Simulation summary

| crystal | space group | theory | result |
|---|---|---|---|
| Rb$_{3}$VCl$_{7}$ | P4/mbm, No. 127 | r²SCAN+U+rVV10 | magnetic moment at the V site 0.96 μB |
| VNi$_{6}$Ge | P4/mmm, No. 123 | r2SCAN | magnetic moment at the V site 0.16 μB |
| CuAu$_{3}$F$_{9}$ | C222$_{1}$, No. 20 | r2SCAN | magnetic moment at the Cu site 0.77 μB |
| BaWF6 | C2/m | r²SCAN+U | magnetic moment at the W site 0.92 μB |